{"compound": "RbTlAg2Cl6 (rubidium thallium silver chloride)", "space_group": "R3", "method": "r2SCAN+rVV10 shifted to the HSE06 gap", "calculated absorption onset energy minus bandgap [eV]": 0.21, "energy at which direct absorption first reaches 10 per micrometre [eV]": 2.50, "direct absorption coefficient at 589 nm [per μm]": 1.4, "maximum theoretical PV efficiency for a 0.5-micrometer-thick absorber (direct absorption only) [%]": 20.6}